Q: What does PBEsol give for Zn₄MoZr [F-43m]?
A: The conventional cell volume is 351.3 Å³ and the number of formula units Z is 4.

Task: estimate the PBE result for Zr₂Ba₂N₃F₃ [P4mm].
Answer: unit cell volume (Z = 1) 175.6 Å³

Q: What does r²SCAN+U give for Cr₂SrO₄ [Pnma]?
A: The unit cell volume is 307.2 Å³ and the number of atoms in the cell is 28.

Q: What does PET-OMat-S (machine-learned potential) give for IrAgRb₂Cl₆ [P-3m1]?
A: The conventional cell volume (10 atoms) is 306.3 Å³.

Task: estimate the PBEsol result for CoTi₂ [Fd-3m].
Answer: unit cell volume 1360 Å³ and number of atoms in the cell 96

Task: estimate the r²SCAN result for GeSi₂O₆ [C2].
Answer: unit cell volume (18 atoms) 232.4 Å³

Task: estimate the BEEF-vdW result for BiSbSi₂O₇ [C2].
Answer: unit-cell volume 311.6 Å³ and number of formula units Z 2

Task: estimate the r²SCAN+rVV10 result for Pb2P2Se6 [R-3].
Answer: conventional cell volume (hexagonal axes) 835.2 Å³ and number of formula units Z 3

Q: What does MACE-MPA-0+D3(BJ) (machine-learned potential) give for MoCa₂N₃ [P-1]?
A: The cell volume V (Z = 2) is 173.2 Å³.

Q: What does HSE06+D3(BJ) give for RuSrAs [P4/nmm]?
A: The unit cell volume (6 atoms) is 134.8 Å³.

Q: What does PET-OMAD-S (machine-learned potential) give for SnSiGe₂ [R3m]?
A: The unit-cell volume (hexagonal axes) is 296.6 Å³ and the number of formula units Z is 3.

Q: What does r²SCAN give for Zn₂NiCo [P4/mmm]?
A: The cell volume V is 45.74 Å³ and the number of atoms in the cell is 4.

Task: estimate the PBEsol result for Sn₃AuSr [P4/nmm].
Answer: conventional cell volume 274.8 Å³ and number of formula units Z 2

Task: estimate the LDA result for hexagonal boron nitride.
Answer: cell volume (Z = 2) 35.13 Å³

Task: estimate the r²SCAN result for Ru₁₂Mo [Im-3].
Answer: unit cell volume 369.6 Å³ and number of atoms in the cell 26

Q: What does PBEsol give for GaInSb₂ [P3m1]?
A: The volume of the conventional unit cell is 253.0 Å³ and the number of formula units Z is 2.